Calculated properties

When monoclinic Ni2ScZr2 (C2/m, monoclinic) is calculated with r²SCAN, the real part ε_1 of the complex permittivity for 633 nm light is -0.59 and the ε″(633 nm) is 19.

We ran r²SCAN on Mg3AgIn4 (C2/m) and found that its real part ε_1 of the complex permittivity for 633 nm light is -31 and its ε″(633 nm) is 19.

When tetragonal BaPd2Sr2 (P4/mbm, tetragonal) is calculated with r²SCAN, the real part ε_1 of the complex permittivity for 633 nm light is -0.02 and the ε″(633 nm) is 15.

When tetragonal RhSc2Sn (P4/mmm, tetragonal) is calculated with r²SCAN, the real part ε_1 of the complex permittivity for 633 nm light is -0.41 and the ε″(633 nm) is 22.

We ran r²SCAN on orthorhombic AsNbZr (Pnma, orthorhombic) and found that its real part ε_1 of the complex permittivity for 633 nm light is 4.1 and its ε″(633 nm) is 24.

We ran r²SCAN on tetragonal Al2Cu4TiZn (P4/mmm, tetragonal) and found that its real part ε_1 of the complex permittivity for 633 nm light is -2.9 and its ε″(633 nm) is 21.

When hexagonal Ge2Rh3Ti (P6_3/mmc, hexagonal) is calculated with r²SCAN, the real part ε_1 of the complex permittivity for 633 nm light is 17 and the ε″(633 nm) is 27.

When Sc2MgZr4 (Cmmm) is calculated with r²SCAN, the real part ε_1 of the complex permittivity for 633 nm light is -2.9 and the ε″(633 nm) is 20.

When rhombohedral Ir2RhSn4 (R-3m, rhombohedral) is calculated with r²SCAN, the real part ε_1 of the complex permittivity for 633 nm light is -2.2 and the ε″(633 nm) is 14.

We ran r²SCAN on orthorhombic AuZn3 (Pmmn, orthorhombic) and found that its real part ε_1 of the complex permittivity for 633 nm light is -6.9 and its ε″(633 nm) is 25.

When IrPdPt2 (P4/mmm) is calculated with r²SCAN, the real part ε_1 of the complex permittivity for 633 nm light is -26 and the ε″(633 nm) is 26.

We ran r²SCAN on orthorhombic Cu2LaZn5 (Immm, orthorhombic) and found that its real part ε_1 of the complex permittivity for 633 nm light is -14 and its ε″(633 nm) is 15.

We ran r²SCAN on Ag2Zn5Al (Pbam) and found that its real part ε_1 of the complex permittivity for 633 nm light is -29 and its ε″(633 nm) is 14.

When orthorhombic BaCa3Rh (Imm2, orthorhombic) is calculated with r²SCAN, the real part ε_1 of the complex permittivity for 633 nm light is -3.6 and the ε″(633 nm) is 9.1.

When triclinic BiPSb (P-1, triclinic) is calculated with r2SCAN+rVV10, the real part ε_1 of the complex permittivity for 633 nm light is 6.8 and the ε″(633 nm) is 28.

When monoclinic AgMg11Sr (C2/m, monoclinic) is calculated with r²SCAN, the real part ε_1 of the complex permittivity for 633 nm light is -23 and the ε″(633 nm) is 15.